(10-14) rhombohedral barium magnesium tin antimonide BaMg₄SnSb₂ surface (#166) | r2SCAN meta-GGA | surface ionization potential: 3.5 eV
ZnSnP₂ (110) (I-42d)/GaAs (110) (F-43m) junction | r²SCAN+rVV10 with HSE06 band edges (remark: not checked against measurements) | valence band offset Ev(ZnSnP₂) − Ev(GaAs): -0.38 eV | conduction band offset Ec(ZnSnP₂) − Ec(GaAs): 0.03 eV; vs expt.: the interface of GaAs with ZnSnP2: valence band offset = 0.13 eV (in size, staggered gaps), conduction band offset = 0.03 eV (in size, staggered gaps)
monoclinic ordered Cs₁.₅Na₀.₅TcO₄ (#12) | r2SCAN meta-GGA | Weiss temperature: -0.57 K
orthorhombic Cu₃Se₂Te₂V (#35), phosphorus at the tellurium position (P_{Te}), substitution level 1/8 | r2SCAN meta-GGA | ΔE_sub: 0.7 eV